DFT results

Formula  Symmetry  Theory  Pressure coefficient of the band gap dE_g/dP [meV/GPa]  Calculated band gap volume deformation potential [eV]  Calculated V(∂Eg^dir/∂V) [eV]  Bulk modulus [GPa]
rhombohedral lithium hexafluorobismuthate  R-3, no. 148  r2SCAN  -11.7  0.21  -0.17  18.1
orthorhombic GeB3  Imma, no. 74  r2SCAN  -0.1  0.02  -0.02  152